First-principles data

| Formula | Space group | System | Method | Distance from platinum to the furthest atom in its first coordination sphere [Å] | ΔV/V [%] |
|---|---|---|---|---|---|
| PtS₂Cl₆ | P1̄, #2 | at 8 GPa | r2SCAN+D3(BJ) | 2.282 | -21.09 |